Computed values

According to r²SCAN+D4, purple plague (AuAl₂) in Fm3̄m has a unit cell volume (Z = 4) of 214.5 Å³ and a volume per atom of 17.88 Å³.
According to GGA-PBE, GaP has a unit cell volume (Z = 4) of 167.2 Å³.